{"compound": "C₁₈H₁₄N₂O₃S", "space_group": "P1̄", "method": "r²SCAN+rVV10", "energy above the convex hull [meV atom⁻¹]": 275, "crystal binding energy relative to isolated atoms [eV/atom]": 5.16, "density ρ [g/cm3]": 1.59}
{"compound": "Ca₂AcCuS₄", "space_group": "Cmcm", "method": "r²SCAN shifted to the HSE06 gap", "refractive index na at 589 nm": 2.53, "b-axis refractive index at 589 nm": 2.50, "refractive index for 589 nm light polarised parallel to the c-axis": 2.41}
{"compound": "Ge₃₄Sb₅", "space_group": "P1̄", "method": "r²SCAN+rVV10", "decomposition energy ΔEd (compound minus competing phases) [meV atom⁻¹]": 61}
{"compound": "TaRh₂Ir", "space_group": "P4/mmm", "method": "r²SCAN", "interband imaginary permittivity ε″ at 3 eV": 37, "interband imaginary permittivity ε″ at 5 eV": 12}
{"compound": "CuAsO₄", "space_group": "C2/m", "system": "V_Cu, μi fixed by the host's decomposition phases", "method": "r²SCAN+rVV10 with HSE06 band edges", "E_f(q = +3, EF = E_VBM) [eV]": 0.94, "E_f(q = +2, EF = E_VBM) [eV]": 1.34, "E_f(q = 0, EF = E_VBM) [eV]": 2.99, "E_f(q = -1, EF = E_VBM) [eV]": 4.96}
{"compound": "ScHfNi2", "space_group": "Fm-3m", "method": "r²SCAN", "interband imaginary permittivity ε″ at 0.5 eV": 24, "interband imaginary permittivity ε″ at 0.75 eV": 17, "interband imaginary permittivity ε″ at 1 eV": 16, "interband imaginary permittivity ε″ at 1.25 eV": 10, "interband imaginary permittivity ε″ at 1.5 eV": 6.3, "interband imaginary permittivity ε″ at 2 eV": 8.7}
{"compound": "C₁₁H₇NO₂", "space_group": "P1̄", "method": "r²SCAN+rVV10", "energy above the convex hull [meV atom⁻¹]": 343, "crystal binding energy relative to isolated atoms [eV/atom]": 5.35, "density ρ [g/cm3]": 1.50}
{"compound": "MgZnO2", "space_group": "P-3m1", "method": "DD-r²SCANH", "calculated electronic band gap [eV]": 4.83, "measured": "Mg0.5Zn0.5O (alloy): band gap = 4.5 eV (film)"}
{"compound": "(0 1 0) C₁₀H₁₂MnN₂O₆ surface", "space_group": "C2/c", "system": "outermost layer 2 H (out of O₂H₂), subsurface 2 O (out of O₂H₂) and 2 H", "method": "r²SCAN+rVV10", "displacement of surface hydrogen atoms away from the middle of the slab [Å]": 0.01}
{"compound": "Hf₆BGe₂", "space_group": "P31m", "system": "V_Hf⁰ (11-fold site), 27-atom supercell, referenced to the pure elements", "method": "r²SCAN", "E_f [eV]": 3.74}
{"compound": "Ca2AlF7", "space_group": "Pnma", "method": "r²SCAN", "bulk modulus [GPa]": 78}
{"compound": "Ru2FeSn", "space_group": "Fm-3m", "method": "PBEsol+DMFT at 600 K with a fixed double counting", "magnetic-ion contribution to the states at the poorer edge of the DMFT gap (0 if there is no gap or a wide band sets it) [%]": 0.00, "DMFT lasting moment m averaged over the Fe sites [μB]": 2.83}
{"compound": "NbS2", "space_group": "R-3m", "method": "r²SCAN-L", "remark": "doubtful: it includes the strain energy of another functional's geometry", "formation energy per atom [eV/atom]": -1.16, "measured": "NbS2 (phase not stated): formation enthalpy = -356 kJ/mol (298.15 K)"}
{"compound": "I4/mmm Sr2TiO4(001) on I-42m Cu2ZnGeSe4(001)", "method": "r²SCAN+rVV10", "ideal work of separation [J/m2]": 0.863, "minimum interfacial distance [Å]": 1.91, "interface dipole Δ [eV]": -1.94}
{"compound": "HfZrSi₂O₈", "space_group": "I4̄m2", "method": "r²SCAN", "absolute value of eQV_zz/h at the zirconium nucleus [MHz]": 23.8, "highest nuclear quadrupole resonance frequency of zirconium [MHz]": 7.15}
{"compound": "ordered HgS₀.₅Se₀.₅", "space_group": "R3m", "system": "38% unlike-species pairs, R3m ordering", "method": "GGA-PBEsol", "calculated electronic band gap [eV]": 0.00}
{"compound": "ScGa₄AlAs₆", "space_group": "P3m1", "method": "r²SCAN", "volume per atom [Å³/atom]": 23.7}
{"compound": "Li₂ZrTeO₆", "space_group": "R3", "method": "r²SCAN", "electron polaron level below the CBM [eV]": 2.02, "self-trapping energy EST for electrons [eV]": 0.63, "depth of the self-trapped electron level on Zr [eV]": 0.00}
{"compound": "orthorhombic Sb₂S₃", "method": "r²SCAN+rVV10", "K/μ": 1.70, "compressional wave velocity [km s⁻¹]": 3.34, "transverse wave speed cT [km s⁻¹]": 1.92, "Debye-averaged speed of sound [km s⁻¹]": 2.13, "θD [K]": 218, "minimum lattice thermal conductivity κ_min [W m-1 K-1]": 0.47, "measured": "Debye temperature = 310 K (orthorhombic)"}
{"compound": "Ca₂Si₅N₈", "space_group": "Cc", "method": "r²SCAN", "electron Fröhlich coupling constant": 1.74, "Eb (electron polaron) [meV]": 125, "effective mass of the electron polaron [mₑ]": 0.80, "hole Fröhlich parameter αh": 4.27, "polaron binding energy Ep (holes) [meV]": 320, "hole-polaron mass m_pol [mₑ]": 10}
{"compound": "Sr3Ni4Ir2As6", "space_group": "Immm", "method": "r²SCAN", "reflectivity at 450 nm [%]": 34, "reflectivity at 550 nm [%]": 44, "reflectivity at 633 nm [%]": 48, "reflectivity at 650 nm [%]": 49}
{"compound": "Sm₂OSeF₂", "space_group": "P6₃/m", "method": "r²SCAN", "electron effective mass m* [mₑ]": 1.40}
{"compound": "PtFe4Ni3", "space_group": "C2", "method": "HSE", "N(E) within ~0.2 eV of EF [states/eV per atom]": 0.311, "spin polarization around the Fermi energy [%]": -38.88, "largest atomic spin magnetic moment [μB]": 3.308}
{"compound": "Tl₄InCl₅", "space_group": "I4", "method": "r²SCAN+rVV10", "energy above the convex hull [meV atom⁻¹]": 43, "crystal binding energy relative to isolated atoms [eV/atom]": 3.00, "density ρ [g/cm3]": 5.97, "formation energy E_f calculated with spin–orbit coupling (SOC) [eV/atom]": -1.066}
{"compound": "Zr₃Fe₈Cu", "space_group": "R3m", "method": "r²SCAN", "n(Zr 4d) per atom summed over filled states": 3.2, "Zr 4d-band center vs. EF (occupied states) [eV]": -2.37, "n(Fe 3d) per atom summed over filled states": 6.8, "Fe 3d-band center vs. EF (occupied states) [eV]": -2.43, "n(Cu 3d) per atom summed over filled states": 9.7, "Cu 3d-band center vs. EF (occupied states) [eV]": -2.90}
{"compound": "2H-MoS₂", "system": "Mo–S antisite pair, charge: 0", "method": "r²SCAN+rVV10", "remark": "ends as another defect, in which an exchanged atom lies far from the site that it was given", "site-exchange energy for two neighboring atoms [eV]": 8.53}
{"compound": "Ti₄ON", "space_group": "I4₁md", "method": "r²SCAN", "density ρ [g/cm3]": 5.01}
{"compound": "CuTa₂Se₄", "space_group": "P3m1", "system": "NSP calculation", "method": "r²SCAN+rVV10", "volume per atom [Å³/atom]": 20.1}
{"compound": "CaB4", "space_group": "P4/mbm", "method": "r²SCAN", "ratio of absorption cross-section to particle volume for a small sphere suspended in water at wavelengths of 400 to 700 nm [μm²/μm³]": 12, "ratio of absorption cross-section to particle volume for a small sphere suspended in water at wavelengths of 700 to 1350 nm [μm²/μm³]": 7.5}
{"compound": "Sc3Ni3In", "space_group": "Cmcm", "method": "r²SCAN", "n(In 5p) per atom summed over filled states": 2.8, "In 5p-band center vs. EF (occupied states) [eV]": -2.92}
{"compound": "Ti₃Rh₅Pd", "space_group": "P6₃/mcm", "method": "r²SCAN", "absolute value of eQV_zz/h at the palladium nucleus [MHz]": 23.8, "highest nuclear quadrupole resonance frequency of palladium [MHz]": 7.14}
{"compound": "Cu₃PO₄", "space_group": "P3̄m1", "method": "r²SCAN shifted to the HSE06 gap", "calculated E_onset − Eg [eV]": 0.53, "lowest photon energy with direct absorption coefficient α_dir ≥ 10 μm⁻¹ [eV]": 2.92, "optical absorption coefficient for vertical transitions at a wavelength of 589 nm [per μm]": 0.00, "limiting efficiency of a 0.5-micrometre-thick solar cell based on the direct absorption spectrum [%]": 9.5}